Computed values

When LiCrVF6 (P-31c) is calculated with PBE, the volume of the conventional unit cell is 200.7 Å³ and the number of atoms in the cell is 18.

We ran r2SCAN on orthorhombic HgV2O6 (Pbcn) and found that its cell volume is 410.0 Å³ and its number of atoms in the cell is 36.

We ran PET-OMat-S (machine-learned potential) on tetragonal Pb3SnSe2Te2 (P4mm) and found that its cell volume (Z = 1) is 260.7 Å³.

We ran vdW-DF3-opt1 on orthorhombic Cs2PdTe2 (Pbam) and found that its unit cell volume (10 atoms) is 366.8 Å³.

When monoclinic CrMo2S4 (C2/c) is calculated with r2SCAN, the volume of the unit cell is 933.0 Å³, the number of formula units Z is 8 and the volume per atom is 16.66 Å³.

We ran r²SCAN+rVV10 on Cs4VCl6 (R-3c) and found that its conventional cell volume (hexagonal axes, Z = 6) is 2241 Å³.

When orthorhombic Nb4CN (Cmmm) is calculated with PBEsol, the conventional cell volume is 164.3 Å³ and the number of formula units Z is 2.

When orthorhombic Ba3SiBr2 (Immm) is calculated with r2SCAN, the volume of the conventional unit cell (Z = 2) is 473.2 Å³.

We ran PBEsol+D3(BJ) on cubic ordered Rb0.5Na0.5 (Pm-3m) and found that its unit cell volume is 107.1 Å³ and its number of atoms in the cell is 2.

When tetragonal Ba4Bi2S (I4/mmm) is calculated with PBEsol, the conventional cell volume (14 atoms) is 608.4 Å³.

We ran r²SCAN+D3(BJ) on tetragonal Sn5MgO6 (P4mm) and found that its unit cell volume is 207.5 Å³ and its number of atoms in the cell is 12.

We ran r²SCAN+rVV10 on C3H12F3N (Pnma) and found that its cell volume is 595.1 Å³, its number of formula units Z is 4 and its volume per atom is 7.830 Å³.

We ran r2SCAN on cubic perovskite BaNbO3 and found that its cell volume V (5 atoms) is 68.89 Å³.

When orthorhombic NiPdCu8In2 (Immm) is calculated with PET-OMat-S (machine-learned potential), the cell volume (Z = 2) is 329.0 Å³.

We ran r2SCAN on orthorhombic Sc2SbSe (Pmmn) and found that its unit-cell volume (8 atoms) is 187.0 Å³.

We ran rVV10 on monoclinic W2N3I3 (Pm) and found that its volume of the unit cell (8 atoms) is 195.2 Å³.

When Ti3Sn (Cmcm) is calculated with r2SCAN, the unit cell volume (16 atoms) is 284.8 Å³.

When InTe (Fm-3m) is calculated with HSE06, the volume of the unit cell (Z = 4) is 239.0 Å³ and the volume per atom is 29.88 Å³.

When monoclinic Cs2Rb2Ag2PAs (Pm) is calculated with r2SCAN, the volume of the unit cell is 273.2 Å³, the number of formula units Z is 1 and the volume per atom is 34.15 Å³.

We ran MEAM (force field) on tetragonal Fe (I4/mmm) (remark: doubtful: it relaxed to a cell whose proportions differ from the given one's by over 8%) and found that its conventional cell volume is 23.54 Å³ and its number of atoms in the cell is 2.

When cubic MgScIrRh (F-43m) is calculated with SevenNet-l3i5 (machine-learned potential), the unit cell volume is 256.9 Å³ and the number of formula units Z is 4.

We ran HSE06 on K2NaBF6 (Fm-3m) and found that its unit cell volume (Z = 4) is 484.8 Å³.

When Cd2Zn2TeSe3 (C2) is calculated with r²SCAN+rVV10, the unit cell volume is 425.8 Å³ and the number of formula units Z is 2.

When rhombohedral CuPS3 (R-3) is calculated with r²SCAN+rVV10, the volume of the unit cell (hexagonal axes) is 566.7 Å³ and the number of formula units Z is 6.

We ran MACE-MPA-0 (machine-learned potential) on monoclinic HfTa3C4 (C2/m) and found that its unit cell volume is 182.9 Å³ and its number of atoms in the cell is 16.

When TiWCN (I41md) is calculated with PET-OMat-S (machine-learned potential), the cell volume V (Z = 4) is 163.4 Å³.

We ran r2SCAN on orthorhombic ordered In0.25Al0.75P0.75Sb0.25 (Pmm2) and found that its cell volume V is 190.4 Å³ and its number of atoms in the cell is 8.

We ran r2SCAN on tetragonal Mo2Tc3Ag3Zn4 (P4/mmm) and found that its unit cell volume is 181.8 Å³, its number of formula units Z is 1 and its volume per atom is 15.15 Å³.

When Pb2CdSnS4 (P2/m) is calculated with r2SCAN, the conventional cell volume (Z = 1) is 195.4 Å³.

When Rb3NbSe4 (I-43m) is calculated with TPSSh, the cell volume is 602.3 Å³ and the number of atoms in the cell is 16.

We ran PET-MAD-S 1.6 (machine-learned potential) on cubic ordered Sc0.75Al0.25N (P-43m) and found that its conventional cell volume is 107.0 Å³ and its number of atoms in the cell is 8.

When Y2FeCo3Si4 (P-4m2) is calculated with r2SCAN, the cell volume (Z = 1) is 145.1 Å³.